Calculated properties

[DFT (r2SCAN)] La2Co5B4 (C2/m): site moments (La) = -0.11 μB
[DFT (PBEsol)] Al2PtNi (P4/mmm, no. 123): formation energy = -0.80 eV per atom
[DFT (r2SCAN)] Sr2MnHfS5 (Cmc21), at 300 K: median free path (heat carriers) = 16 nm, median speed (heat carriers) = 1.9 km/s, median lifetime (heat carriers) = 8.5 ps
[DFT (r2SCAN)] Fe5Nb2SiB2 (P4/mbm, no. 127): resistivity times mean free path along worst axis = 61.1 ×10⁻¹⁶ Ω m²
[r2SCAN+U and HSE06] FeNi3Se4 (P-43m, no. 215) (remark: signs depend on the cell's orientation): piezoelectric stress coefficient (e21) = 0.01 C/m², piezoelectric stress coefficient (e22) = 0.12 C/m², piezoelectric stress coefficient (e23) = -0.07 C/m², piezoelectric stress coefficient (e24) = 0.01 C/m², piezoelectric stress coefficient (e25) = 0.14 C/m², piezoelectric stress coefficient (e26) = -0.19 C/m²
[DFT (r2SCAN)] Os2BaRb2O7 (I4/mmm, no. 139): magnetic moment = 0.00 μB per atom
[r2SCAN+rVV10] SrGa2Se2S2 (Cccm): computed least direct gap = 2.64 eV
[DFT (PBEsol)] ordered InSb0.5As0.5 (P-6m2, no. 187), at p = 1 GPa: volume = 24.9 Å³ per atom
[DFT (r2SCAN)] Al3CoY3Si2 (P-62m, no. 189): elastic constant (C11) = 180 GPa, elastic constant (C12) = 47.6 GPa, elastic constant (C13) = 63.8 GPa, elastic constant (C33) = 198 GPa, elastic constant (C44) = 106 GPa
[DFT (r2SCAN)] AlY3S6 (Cmc21, no. 36): electronic permittivity = 5.68, ionic permittivity = 6.73, refractive index = 2.38, birefringence = 0.044, reflectance below the gap = 0.167, electronic polarisability = 33.2 Å³ per formula unit
[hybrid DFT (HSE06)] Sn2MnO6 (Pbcn, no. 60) (remark: the magnetic order is undecided): magnetic moment = 0.00 μB per atom
[DFT (r2SCAN)] FeNbTa (I4mm, no. 107): sizes of spin moments (with spin-orbit coupling, Ta) = 0.28 μB, sizes of spin moments (with spin-orbit coupling, Nb) = 0.35 μB, sizes of spin moments (with spin-orbit coupling, Fe) = 1.94 μB, net spin moment (with spin-orbit coupling) = 0.82 μB per formula unit
[DFT (r2SCAN)] GaZnY (P63/mmc, no. 194): wavelength (dip in reflectance) = 440 nm, reflectance (dip in reflectance) = 38 %
[DFT (r2SCAN)] NdLiOSe (P4/nmm, no. 129) (remark: 4f levels left out): energy above hull = 0.0 meV/atom, density = 5.58 g/cm³
[DFT (r2SCAN)] KAuN4O12 (P21/c, no. 14): distance to the next valence band = 0.00 eV
[DFT (PBEsol)] ZrMgN2 (R-3m, no. 166), under biaxial strain of -3% in the (0001) plane, other dimensions fixed: energy relative to the unstrained cell = 37.14 meV/atom, mean in-plane stress, positive in tension = -18.40 GPa
[DFT (r2SCAN)] Zr2B (Cmcm): plasma frequency = 4.09 eV, rms Fermi velocity = 4.00 ×10⁵ m/s, resistivity times mean free path = 12.7 ×10⁻¹⁶ Ω m², lowest plasma frequency = 2.45 eV, highest plasma frequency = 5.30 eV, resistivity times mean free path along best axis = 8.12 ×10⁻¹⁶ Ω m²
[r2SCAN+rVV10] amorphous 50.3HfO2–22.7Ta2O5–27GeO2 (mol%) (remark: a learned potential made the glass): electronic dielectric constant = 3.97, static dielectric constant = 15.5
[DFT (r2SCAN)] PdBaF6 (Fm-3m, no. 225): volume = 22.4 Å³ per atom
[r2SCAN+rVV10] a-Ge40Te37Se23 (remark: a learned potential made the glass; this method failed its lab check; its conductivities tend to be low): Allen-Feldman thermal conductivity at 300 K = 0.151 W/(m K), thermal diffusivity at 300 K = 0.117 mm²/s
[r2SCAN+rVV10] C8H4F4N2O (P-1, no. 2): electrons per atom (filled shells, C 2p) = 2.4, band centre from the valence band top (filled shells, C 2p) = -6.25 eV, electrons per atom (filled shells, H 1s) = 0.6, band centre from the valence band top (filled shells, H 1s) = -6.25 eV, electrons per atom (filled shells, O 2p) = 4.7, band centre from the valence band top (filled shells, O 2p) = -3.79 eV
[hybrid DFT (HSE06)] In2Ba3P4 (C2/c, no. 15), In-on-P antisite defect, crystallographic site 8f, atomic coordinates (0.12, 0.33, 0.03) (remark: further charges may be stable): transition level above valence band (-1/-2) = 1.61 eV, transition level below conduction band (-1/-2) = 0.21 eV
[r2SCAN+rVV10] TaAl2Dy4LiO12 (P-1, no. 2): density = 8.32 g/cm³, energy above competing phases = 49 meV/atom
[DFT (r2SCAN)] YFeNiSi2 (I-4m2): field gradient Vzz (Y) = -2.92 ×10²¹ V/m², field gradient's asymmetry (Y) = 0.06, field gradient Vzz (Fe) = 1.56 ×10²¹ V/m², field gradient's asymmetry (Fe) = 0.44, field gradient Vzz (Ni) = -0.30 ×10²¹ V/m², field gradient's asymmetry (Ni) = 0.65
[DFT (r2SCAN)] Mn22SiC6 (Fm-3m, no. 225): states at the Fermi level = 0.70 per eV per atom
[r2SCAN + spin-orbit coupling] C11H16Ag4I4N4 (P2/c, no. 13): r2SCAN gap with the coupling = 2.75 eV
[r2SCAN+rVV10] GaIn2TlSe4 (I222, no. 23): distance to the next valence band = 1.23 eV
[PET-MAD-S 1.6 (machine-learned potential)] SnZnCa (C2/m, no. 12): shear modulus (Hill average) = 32.38 GPa, Young's modulus (Hill average) = 79.21 GPa, Poisson's ratio (Hill average) = 0.223, longitudinal speed of sound in a polycrystal = 4.174 km/s, transverse speed of sound in a polycrystal = 2.492 km/s, elastic Debye temperature = 285.5 K
[band alignment in G0W0 (on r2SCAN's bands)] ordered ZnTe0.25S0.75 (P-43m, no. 215), (110) surface: surface ionisation energy by G0W0 at the most stable face = 6.81 eV, surface electron affinity by G0W0 = 4.16 eV
[HISS] Zr2Si (I4/mmm, no. 139): density of states within about 0.2 eV of the Fermi level = 0.481 states/eV per atom
[DFT (r2SCAN)] Cu3Si2 (R-3m): colour CIELAB (L*) = 87, colour CIELAB (a*) = -2, colour CIELAB (b*) = -1, colour CIELAB (C*) = 2
[r2SCAN with HSE06 band edges] Y6SeO12 (R-3), Cl on O's site, site 18f at 0.04 0.18 0.89, in equilibrium with the phases into which the crystal would decompose: formation energy with Fermi level at valence band top (charge +1) = 0.64 eV, formation energy with Fermi level at valence band top (charge 0) = 3.07 eV, formation energy with Fermi level at valence band top (charge -1) = 5.03 eV